When the (3 1 2) surface of CaCu$_{2}$Zn$_{9}$ (I4$_{1}$/amd) is calculated with r2SCAN, the surface energy per unit area is 1.26 J/m2.
We ran r²SCAN+rVV10 on the (11-20) surface of BiAsSe3 (R3m) and found that its surface energy per unit area is 0.44 J/m2.
We ran HSE06 on the (001) surface of GdRu4Sn6 (I-42m) (9.8 Å film) (remark: doubtful: it includes the strain energy of another functional's geometry) and found that its surface energy per unit area is 1.62 J/m2.
We ran r2SCAN on TmB12C2(031) (Immm, no. 71) and found that its surface energy per unit area is 1.91 J/m2.
When the (1 1 $\bar{1}$) surface of NiAsO$_{3}$ (P1) is calculated with r²SCAN+U (remark: may be polar), the surface energy per unit area is 0.92 J/m2.
When the (1 1 0) surface of ErTaRu$_{2}$ (Fm$\bar{3}$m) is calculated with r2SCAN, the surface energy per unit area is 2.07 J/m2.
When the (1 1 0) surface of ordered CuGaTe$_{0.5}$S$_{1.5}$ (C2) is calculated with r2SCAN, the surface energy per unit area is 0.46 J/m2.
When the (4 0 $\bar{1}$) surface of IrTe$_{2}$ (C2/m) is calculated with r2SCAN, the surface energy per unit area is 0.60 J/m2.
When Cu2HgSnTe4(213) (I-4, no. 82) is calculated with r²SCAN+rVV10, the surface energy per unit area is 0.48 J/m2.
When the (0 1 0) surface of MnFe$_{4}$Ni (Amm2) (4.2-Å-thick slab) is calculated with HSE06 (remark: doubtful: it includes the strain energy of another functional's geometry), the surface energy per unit area is 1.72 J/m2.
When the (110) surface of HfZn2Ga2 (Cmcm) (7.6 Å film) is calculated with HSE06 (remark: doubtful: it includes the strain energy of another functional's geometry), the surface energy per unit area is 1.50 J/m2.
When the (0 0 1) surface of Bi$_{3}$TeSe$_{6}$ (P2$_{1}$/m) is calculated with r²SCAN+rVV10, the surface energy per unit area is 0.26 J/m2.
We ran BEEF-vdW on the (0 1 0) surface of Sr$_{8}$RhAu$_{2}$ (C2/m) (9.6-Å-thick slab) and found that its surface energy per unit area is 0.37 J/m2.
When the (10$\bar{1}$4) surface of rhombohedral SbI$_{3}$ (R$\bar{3}$) (terminated by a half-occupied layer of I, with SbI$_{2}$ beneath) is calculated with r²SCAN+rVV10, the surface energy per unit area is 0.18 J/m2.
When the (0001) surface of SrMg$_{2}$N$_{2}$ (P$\bar{3}$m1) is calculated with r²SCAN+rVV10, the surface energy per unit area is 1.19 J/m2.
When the (1 0 0) surface of SrAuP (I4$_{1}$md) (10.7-Å-thick slab) is calculated with PBEsol, the surface energy per unit area is 0.96 J/m2.